Calculated properties

A15 Mo3Al (uniaxial [111] strain of +2%) was studied in MN12-SX, where its DOS near E_F (about ±0.2 eV) equals 0.366 states/eV per atom.